Simulation summary

Calculations on orthorhombic VO (Cmc21) with r2SCAN+U+rVV10 yield a maximum on-site magnetic moment of 2.15 μB.
Calculations on rhombohedral UON (R-3m) with r2SCAN+rVV10 yield a maximum on-site magnetic moment of 1.07 μB, a saturation magnetic polarisation J_s of 0.31 T and an energy advantage of parallel spin alignment over the best alternative arrangement of 7 meV per magnetic atom.
Calculations on tetragonal MoCs2Cl6 (I4/mmm) with r2SCAN+rVV10 yield a maximum on-site magnetic moment of 1.34 μB and a saturation magnetic polarisation J_s of 0.00 T.
With r2SCAN, we obtain for monoclinic RhY4LiSi4 (P21/m) a maximum on-site magnetic moment of 0.15 μB, a saturation magnetic polarisation J_s of 0.04 T, a magnitude of the spin polarization at the Fermi level of 4 % and an energy advantage of parallel spin alignment over the best alternative arrangement of 66 meV per magnetic atom.
With r2SCAN+U, we obtain for rhombohedral Cr3Zn3O8 (R-3m) a maximum on-site magnetic moment of 2.28 μB, a saturation magnetic polarisation J_s of 0.64 T, a magnitude of the spin polarization at the Fermi level of 100 % and an energy advantage of parallel spin alignment over the best alternative arrangement of 16 meV per magnetic atom.
With r2SCAN, we obtain for cubic ZnCuHf2 (Fm-3m) a maximum on-site magnetic moment of 0.25 μB, a saturation magnetic polarisation J_s of 0.16 T, a magnitude of the spin polarization at the Fermi level of 73 % and an energy advantage of parallel spin alignment over the best alternative arrangement of 19 meV per magnetic atom.
Calculations on tetragonal V2Cs2F11 (I4/mmm) with r2SCAN+U (remark: the magnetic order is undecided) yield a maximum on-site magnetic moment of 0.41 μB, a saturation magnetic polarisation J_s of 0.04 T, a magnitude of the spin polarization at the Fermi level of 100 % and an energy advantage of parallel spin alignment over the best alternative arrangement of 0.0 meV per magnetic atom.
With r2SCAN+U, we obtain for orthorhombic Co2NaO4 (Pmm2) a maximum on-site magnetic moment of 1.03 μB, a saturation magnetic polarisation J_s of 0.00 T and an energy advantage of parallel spin alignment over the best alternative arrangement of -23 meV per magnetic atom. In the lab, Na0.5CoO2 (alloy, Pmmn) shows an ordered moment of 0.34 μB (for Co, Co1 site (larger moment), low temperature, neutron diffraction).